1. Bi2 O4 Pb1 (C2/m, No. 12): hybrid DFT (HSE06) computed energy gap 2.9 eV
2. Cl5 Nb1 (P2₁/c, No. 14): r2SCAN+rVV10 effective mass of holes at an angle of 5° to [10−1] 3.9 m₀, m*h,b 8.6 m₀, effective mass of holes at an angle of 21° to [101] 12 m₀
3. Ag1 Al3 Pd12 (P4/mmm, No. 123): DFT (r2SCAN) CIELAB lightness L* 83, CIELAB a* (+ red, − green) 0.00, CIE b* 4, chroma (C*ab) 4
4. F6 N1 O1 Ru1 Sc1 (Ima2, No. 46): optB86b-vdW crystallographic density Dx 2.97 g/cm³, energy relative to the most stable decomposition products 41 meV atom⁻¹
5. Na5 Np3 O12 (P-62m, No. 189): r2SCAN+U saturation magnetic polarisation Js 0.042 T, degree of spin polarisation at the Fermi energy -100 %
6. Cs1 Cu3 K2 P2 (R-3m, No. 166): r2SCAN+rVV10 in-plane (ab) hole effective mass 0.77 m₀, c-axis hole mass mh,c 1.8 m₀
7. Ge1 Ni1 O4 Zn1 (Cmcm, No. 63): r2SCAN+U occupation n_4p per Ge atom 1.0, occupied Ge 4p band centre relative to the VBM -4.68 eV, occupation n_2p per O atom 5.2, occupied O 2p band centre relative to the VBM -3.08 eV
8. Rh2IrO6 (P42/mnm): DFT (r2SCAN) 11 component of the elastic stiffness tensor in Voigt notation 317 GPa, 12 component of the elastic stiffness tensor in Voigt notation 256 GPa, 13 component of the elastic stiffness tensor in Voigt notation 195 GPa, 33 component of the elastic stiffness tensor in Voigt notation 589 GPa, 44 component of the elastic stiffness tensor in Voigt notation 119 GPa, 66 component of the elastic stiffness tensor in Voigt notation 214 GPa
9. C₃₀H₃₀N₈O₆ (P-1, No. 2): hybrid DFT (HSE06) computed energy gap 3.5 eV
10. Al1 Se1 (P6₃mc, No. 186), temperature: 300 K: r2SCAN+rVV10 lattice thermal conductivity 24 W/m·K, isotope-pure lattice thermal conductivity (LTC) 28 W/m·K, phonon thermal conductivity for a grain size of 100 nm 11 W/m·K, phonon thermal diffusivity Dph 16 mm²/s, constant-volume volumetric heat capacity ρc_v 1.48 MJ/(m³ K), heat-capacity-weighted anharmonic linewidth (% of frequency) 0.61
11. BiInO4 (P2/c), (010) surface, ending in 2 O over In, from the bulk band edges: DFT (r2SCAN) conduction band minimum below the vacuum level 7.5 eV
12. Sc2Zr8O19 (P-4m2): DFT (r2SCAN) (remark: without LO-TO splitting) highest optical phonon frequency at Γ 701 1/cm